We ran r²SCAN on TaRuCu₂ (space group I4/mmm) and found that its distance to the convex hull is 100 meV atom⁻¹, its atomisation energy per atom is 5.62 eV atom⁻¹, its total density of states (TDOS) at EF is 0.41 per eV per atom, its γ_bare is 3.92 mJ/(mol K²), its volumetric mass density is 12.56 g/cm^3 and its heat of formation with spin-orbit effects included is -0.116 eV atom⁻¹.
When BiOF (bismuth oxyfluoride) (space group Pnma) is calculated with r2SCAN+rVV10, the phonon contribution to the entropy (T = 50 K) is 10.5 J/(mol K), the phonon contribution to the entropy (T = 100 K) is 30.3 J/(mol K), the phonon contribution to the entropy (T = 200 K) is 63.9 J/(mol K), the phonon contribution to the entropy (T = 298 K) is 88.5 J/(mol K), the phonon contribution to the entropy (T = 600 K) is 137.4 J/(mol K) and the phonon contribution to the entropy (T = 1000 K) is 174.6 J/(mol K).
When CoSn (space group C2/m) is calculated with r²SCAN, the distance to the convex hull is 90 meV atom⁻¹, the atomisation energy per atom is 3.90 eV atom⁻¹, the total density of states (TDOS) at EF is 0.44 per eV per atom, the γ_bare is 2.06 mJ/(mol K²), the volumetric mass density is 8.94 g/cm^3 and the heat of formation with spin-orbit effects included is 0.092 eV atom⁻¹. Experimentally, CoSn (P6/mmm) has a formation enthalpy of -7 kcal/mol (298 K).
We ran PBEsol+DMFT on ZnRh2 (space group Fd-3m) and found that its Sommerfeld parameter γ is 9.603 mJ/(mol K²).